DFT results

At the r2SCAN+rVV10 level, BiInAu in C2/m shows a calculated energy gap of 0.00 eV.
According to vdW-DF3-opt2, tetragonal Mn₂B in I4/mcm has a formation enthalpy of -0.44 eV per atom. Experiment gives it a formation enthalpy of -91.6 kJ/mol (tetragonal, 298 K).
According to r²SCAN, CsYC₂O₆ in C2/c has a C–O nearest-neighbor distance of 1.27 Å, an Y–O nearest-neighbor distance of 2.31 Å and a Cs–O nearest-neighbor distance of 2.98 Å.
According to r2SCAN+U, V₂TiO₆ in Pnnm has a magnetic moment per atom of 0.00 μB per atom.
According to r²SCAN, Cu₂Pd₃Mn in P3̄m1 has a magnetic moment per atom of 0.79 μB per atom.
At the HSE level, AlCa₂PN₄ in P2₁/m shows a calculated minimum direct energy gap of 3.25 eV, a volumetric mass density of 3.51 g/cm3 and an energy relative to the most stable decomposition products of 79 meV/atom.
At the r²SCAN level, Ta₂YO₅N in Pc shows a calculated energy gap of 3.32 eV.
According to r²SCAN, CdSiN2 in Pna21 has a switching energy barrier ΔE (upper limit) of 442 meV/atom, an upper bound on the ideal switching field of 75.6 MV/cm and a total-energy difference E(nonpolar reference) − E(polar) of 442 meV/atom.
At the r2SCAN and r2SCAN+rVV10 level, In2SnSe5 in P1 (remark: signs depend on the cell's orientation) shows a linear electro-optic coefficient r61 of -4.23 pm/V, a linear electro-optic coefficient r11 of 3.96 pm/V, a linear electro-optic coefficient r53 of -3.53 pm/V, a linear electro-optic coefficient r23 of 3.38 pm/V, a linear electro-optic coefficient r41 of 3.32 pm/V and a linear electro-optic coefficient r52 of 3.18 pm/V.
According to r2SCAN+rVV10, antiperovskite Ba3SnO in Pm-3m has a volume-normalised absorption cross-section of a small spherical particle in water over 400–700 nm of 19 μm²/μm³ and a volume-normalised absorption cross-section of a small spherical particle in water over 700–1350 nm of 5.5 μm²/μm³.
At the r²SCAN level, 9R-BaSiO₃ shows an E above hull of 256 meV/atom, an E_coh of 6.03 eV per atom and a volumetric mass density of 5.98 g/cm3. Experiment gives BaSiO3 (P212121) a density of 4.4 g/cm³.
According to r²SCAN, BeGeP₂ in Pmc2₁ has a V/N of 17.5 Å³ per atom.
According to HSE06 with spin–orbit coupling, free holes in Li₂O₂ in P6̄2m has a (S²σ/τ)_max at T = 300 K of 14 ×10¹⁰ W/(m K² s), a (S²σ/τ)_max at T = 600 K of 39 ×10¹⁰ W/(m K² s) and a (S²σ/τ)_max at T = 900 K of 62 ×10¹⁰ W/(m K² s).
According to r2SCAN with spin–orbit coupling, N₂H₈TiF₅ in Pnma has a net spin magnetization of 0.09 T.
According to r2SCAN+rVV10, a thorium(111)/calcium fluoride (111) junction has a shortest interatomic distance across the interface of 2.53 Å.
At the r2SCAN+rVV10 level, amorphous Al58Si42 oxide (remark: a learned potential made the glass) shows a specific heat capacity in the harmonic approximation at 100 K of 0.242 J g⁻¹ K⁻¹, a specific heat capacity in the harmonic approximation at 150 K of 0.406 J g⁻¹ K⁻¹, a specific heat capacity in the harmonic approximation at 200 K of 0.549 J g⁻¹ K⁻¹, a specific heat capacity in the harmonic approximation at 250 K of 0.668 J g⁻¹ K⁻¹, a specific heat capacity in the harmonic approximation at 300 K of 0.764 J g⁻¹ K⁻¹ and a specific heat capacity in the harmonic approximation at 400 K of 0.905 J g⁻¹ K⁻¹.